Simulation summary

When MnNi4Sn in C2/m is calculated with DFT (r2SCAN), the shear modulus is 67.5 GPa, the Young's modulus is 179 GPa, the Poisson ratio is 0.32, the density is 9.07 g/cm³, the hydrostatic bulk modulus is 167 GPa and the universal anisotropy index is 1.2.
When AgBiTe2 (silver bismuth ditelluride) in R-3m is calculated with r2SCAN+rVV10, the shear modulus is 21.3 GPa, the Young's modulus is 56.7 GPa, the Poisson ratio is 0.33, the density is 8.18 g/cm³, the hydrostatic bulk modulus is 56.1 GPa and the universal anisotropy index is 0.55. In the lab, AgBiTe2 (room-temperature phase, hexagonal) shows a density of 8.3 g/cm³ (298 K, not thermodynamically stable, X-ray).